DFT results

* Ge<sub>2</sub>Sb<sub>4</sub>Se<sub>3</sub>Te<sub>5</sub> in Cm, no. 8: rev-vdW-DF2 conventional cell volume 817.5 Å³, number of formula units Z 2
* Zr3CBi in Cmcm: r²SCAN conventional cell volume 390.2 Å³, number of atoms in the cell 20
* strontium calcium lanthanum telluride (Sr<sub>2</sub>CaLaTe<sub>4</sub>) in P2/m, no. 10: r2SCAN+rVV10 conventional cell volume 277.4 Å³, number of atoms in the cell 8
* RaZnCl4 in I41/a: r2SCAN+rVV10 conventional cell volume (24 atoms) 692.6 Å³
* hafnium chromium arsenide (HfCrAs) in Pnma, no. 62: r²SCAN conventional cell volume 195.8 Å³, number of formula units Z 4, volume per atom 16.32 Å³
* Co-Ir compound CoIr<sub>3</sub> in I4/mmm, no. 139: r²SCAN conventional cell volume (8 atoms) 108.4 Å³
* HfTiTe4 in P-4m2: MACE-MPA-0 (machine-learned potential) conventional cell volume 174.2 Å³, number of atoms in the cell 6
* monoclinic niobium(IV) telluride: r2SCAN+rVV10 conventional cell volume (Z = 6) 479.5 Å³
* AgBaF5 in P-1: r²SCAN conventional cell volume 252.7 Å³, number of formula units Z 2, volume per atom 18.05 Å³
* cubic dysprosium(III) oxide: rev-vdW-DF2 conventional cell volume (Z = 16) 1195 Å³
* Li<sub>4</sub>SeS in P4/mmm, no. 123: MACE-MPA-0 (machine-learned potential) conventional cell volume 102.2 Å³, number of formula units Z 1
* strontium rhenium oxide (SrReO<sub>3</sub>) in Pnma, no. 62: r²SCAN conventional cell volume (20 atoms) 254.6 Å³